Computed values

| formula | space group | functional | result |
|---|---|---|---|
| ORb2SSeZn2 | Cm | r2SCAN meta-GGA | unit-cell volume 322.8 Å³; number of atoms in the cell 14 |
| LaTeCl | Pnma | HSE06+D3 | unit cell volume (Z = 4) 323.6 Å³ |
| In2Al2As2PSb | Amm2 | r2SCAN meta-GGA | unit cell volume 422.5 Å³; number of formula units Z 2; volume per atom 26.41 Å³ |
| rock salt PbSe | - | GGA-PBEsol | unit-cell volume 227.7 Å³; number of atoms in the cell 8 |